Calculated properties

* monoclinic AlAs<sub>4</sub>GaIn<sub>4</sub>P<sub>2</sub> (No. 8), -0.75% isotropic strain within the (001) plane: PBEsol lowest optical phonon at the zone centre (negative if imaginary) 40.11 cm⁻¹
* orthorhombic Cd$_{3}$MgO$_{4}$ (No. 47), $\mathrm{V_{Mg}}$ defect, in the growth that favours it most: r2SCAN with HSE06 band edges (remark: further charges may be stable) formation energy with Fermi level at valence band top (charge +2) 2.85 eV, formation energy with Fermi level at valence band top (charge 0) 3.09 eV, formation energy with Fermi level at valence band top (charge -2) 3.18 eV
* cubic PtLaCa (No. 216), $\mathrm{V_{La}}^{0}$ defect, La-rich: r²SCAN unrelaxed formation energy 2.18 eV, change of net moment 0.0 μB
* trigonal Ga$_{2}$Pd$_{2}$ScBa (No. 164): HSE06 (remark: without LO-TO splitting) top optical phonon 222 cm⁻¹
* cubic Al$_{6}$Sr$_{4}$O$_{12}$S (No. 217), p-type transport: r2SCAN + spin-orbit coupling (remark: The holes are so heavy that they may hop rather than move in bands, which the calculation assumes) Seebeck coefficient at 300 K (doping 1e+18 per cm³) 804 μV/K, Seebeck coefficient at 300 K (doping 1e+19 per cm³) 606 μV/K, Seebeck coefficient at 300 K (doping 1e+20 per cm³) 407 μV/K, Seebeck coefficient at 300 K (doping 1e+21 per cm³) 203 μV/K
* monoclinic AuMnTe$_{2}$ (No. 11): r2SCAN+rVV10 largest spin moment within a sphere 4.03 μB
* ScZr3Si4Te4 (P4mm): PBEsol volume 20 Å³ per atom
* 70.1SiO$_{2}$-29.9B$_{2}$O$_{3}$ glass (mol%): r2SCAN+rVV10 (remark: a learned potential made the glass) longitudinal speed of sound 4.72 km/s, transverse speed of sound 2.87 km/s
* C14H12N2O4Pb (P-1): r2SCAN + spin-orbit coupling valence spin splitting 0.00 meV, valence spin splitting coefficient α 0.00 eV Å, conduction spin splitting 0.00 meV, conduction spin splitting coefficient α 0.00 eV Å
* BaAgScS3 (Pnma), F on S's site, site 4c at 0.41 0.25 0.07: r2SCAN with HSE06 band edges transition level above valence band (+1/0) 1.84 eV, transition level below conduction band (+1/0) 0.04 eV
* Sn4GeTe5 (R-3m): r²SCAN energy of formation -0.2 eV per atom
* tetragonal Cu$_{2}$YKO$_{4}$ (No. 123): r2SCAN+U energy above hull 12 meV/atom, density 5.08 g/cm³
* Dy2O3 (Ia-3), neutral Dy vacancy, site 24d at 0.28 0 0.25, Dy-rich: r²SCAN unrelaxed formation energy 15.81 eV, change of net moment without 4f moments 1 μB
* tetragonal Pt$_{4}$CaSr$_{2}$Ge$_{3}$ (No. 115): r²SCAN absorption of a small sphere in water (400 to 700 nm) 22 μm²/μm³, absorption of a small sphere in water (700 to 1350 nm) 8.9 μm²/μm³
* rhombohedral Cm$_{6}$OsO$_{12}$ (No. 148): r²SCAN net moment 0.00 μB per formula unit
* Zr2VAl (P4/mmm): r²SCAN site moments (Zr) -0.09 μB, site moments (V) 1.95 μB
* orthorhombic WTiV$_{2}$S$_{8}$ (No. 25): optB86b-vdW (remark: doubtful: it includes the strain energy of another functional's geometry) energy of formation -1.1 eV per atom
* trigonal ZrHf$_{3}$Se$_{3}$Te$_{5}$ (No. 156), at 4 GPa: N12-SX theoretical band gap 0.0 eV
* LaIrSi-type PtBaAs: r2SCAN+rVV10 (remark: without LO-TO splitting) top optical phonon 236 cm⁻¹
* tetragonal ZnPt$_{2}$Mn (No. 139): r²SCAN shear modulus 73.5 GPa, Young's modulus 195 GPa, Poisson ratio 0.33, density 14.7 g/cm³, hydrostatic bulk modulus 187 GPa, universal anisotropy index 0.69
* (0 0 1) orthorhombic Fe$_{4}$U$_{3}$Ge$_{4}$ surface (No. 71), U termination above 2 Fe: r²SCAN work function 2.8 eV
* monoclinic C$_{18}$H$_{15}$FO (No. 7): r2SCAN+rVV10 bulk over shear modulus 2.63, longitudinal sound speed 3.69 km/s, transverse sound speed 1.85 km/s, mean sound speed 2.08 km/s, Debye temperature 296 K, minimum lattice thermal conductivity 0.94 W/(m K)
* orthorhombic TiCs$_{2}$P$_{2}$ (No. 72), vanadium atom occupying a Ti lattice site, 1 in 6: LDA net spin moment of the cell 1 μB, largest spin moment on one atom 0.666 μB
* orthorhombic AlRu$_{3}$Nb$_{2}$ (No. 65): HSE06 volume 15 Å³ per atom